compound; symmetry; case; theory; remark; result
wolframite InTaO4; P2/c; Si substituting for O (next to 1 In and 2 Ta), 1 in 16; hybrid DFT (HSE06); -; "calculated widest DOS gap near the Fermi level EF 2.081 eV; calculated energy separation between the highest filled and lowest empty states 2.039 eV"
Y2Ni3Al; P63/mmc; -; DFT (r2SCAN); -; "mean Y Bader volume 15.0 Å^3; mean Ni Bader volume 18.4 Å^3; mean Al Bader volume 11.8 Å^3"
LaBO3 (lanthanum borate); Cmcm; -; DFT (r2SCAN); -; "minimum B–O interatomic distance 1.45 angstrom; minimum La–O interatomic distance 2.44 angstrom"
Ge2Te2SSe; Cm; -; optB88-vdW; doubtful: it includes the strain energy of another functional's geometry; formation energy referenced to the Cm phases of Ge2S3Se and Ge2Te3Se 12.41 meV/atom
TiSiO4 (titanium orthosilicate); Cmc21; -; a fit to the RPA's screening (on r2SCAN's bands); -; range-separation parameter 1.41 Å⁻¹
Hf8AgZn3; P4/mmm; -; DFT (r2SCAN); -; "Vzz(Ag) -6.98 ×10²¹ V/m²; asymmetry parameter η of the Ag EFG tensor 0.00"
TiMoNi6; Pmm2; -; DFT (r2SCAN); -; density of electronic states at εF 0.76 per eV per atom
NaLi2NpO4; I-4m2; -; r2SCAN+U; -; absolute value of the spin moment μS at the Np site (SOC included) 1.61 Bohr magnetons
lanarkite-type dilead molybdate; -; -; DFT (r2SCAN); -; "ω_max 917 cm-1; highest longitudinal-optic mode frequency at the Brillouin zone centre 917 cm-1; arithmetic mean of the phonon frequencies 296 cm-1; ΘD from the first moment of the phonon DOS 567 K; maximum phonon gap width Δω_max 302 cm-1; vibrational zero-point energy 55.0 meV/atom"
Cs2RbIrO4; I-4m2; -; DFT (r2SCAN); -; "convex hull distance ΔE_hull 12 meV/atom; E_coh 3.93 eV per atom; density ρ 5.75 g/cm³; energy of formation including the spin-orbit interaction -1.357 eV per atom"
HfTi4Ta3N8; R-3m; -; DFT (r2SCAN); -; "ħω_p 7.51 eV; Fermi velocity vF (rms) 7.33 ×10⁵ m/s; product of resistivity and mean free path 6.63 ×10⁻¹⁶ Ω m²; lowest plasma frequency ωp 7.46 eV; maximum Drude plasma frequency 7.61 eV; figure of merit ρλ along the optimal transport axis 6.47 ×10⁻¹⁶ Ω m²"
Y5ScP6; C2/m; -; DFT (r2SCAN); -; Vzz(Sc) -0.01 ×10²¹ V/m²
BiMn(AsO4)2; I-4m2; -; r2SCAN+U; -; magnetic moment per atom 0.39 μB/atom
BSb; F-43m; -; HSE06+D3; -; "calculated smallest direct band-gap energy Eg,dir 3.75 eV; calculated band-gap energy (incl. SOC) 1.08 eV; density ρ 6.39 g/cm³; energy above the lowest-energy combination of other phases 282 meV/atom"
BaSrS2; R-3m; electrons in the conduction band; HSE06 + SOC; -; "(S²σ/τ)_max at T = 300 K 10 ×10¹⁰ W/(m K² s); (S²σ/τ)_max at T = 600 K 29 ×10¹⁰ W/(m K² s); (S²σ/τ)_max at T = 900 K 52 ×10¹⁰ W/(m K² s)"
V3RhAu; I4mm; -; DFT (r2SCAN); -; density of states at the Fermi level with spin-orbit coupling 0.83 per eV per atom